First-principles data

Crystal  Space group  Functional  Result
W2CrB2 (tungsten chromium boride)  #127  r²SCAN  5d-projected electron count per W site in the occupied bands 4.9; occupied W 5d band center relative to the Fermi level -4.19 eV; 3d-projected electron count per Cr site in the occupied bands 5.1; occupied Cr 3d band center relative to the Fermi level -2.65 eV; 2p-projected electron count per B site in the occupied bands 2.6; occupied B 2p band center relative to the Fermi level -5.26 eV
La-Ir-Pd-Al compound LaIrPd2Al4  #166  r²SCAN  unsigned quadrupole coupling constant (QCC) of Pd 45.9 MHz; max. NQR freq. (Pd) 13.8 MHz